Simulation summary

| Compound | Symmetry | Case | Theory | Result |
|---|---|---|---|---|
| V2MgO2F6 | P1 | absolute temperature 300 K | r²SCAN+U | frequency below which heat is carried (50%) 56 cm-1; frequency below which heat is carried (90%) 241 cm-1 |
| intermetallic NbRh | Pmma | (100) slab, NbRh termination above NbRh | r²SCAN | work function 4.23 eV |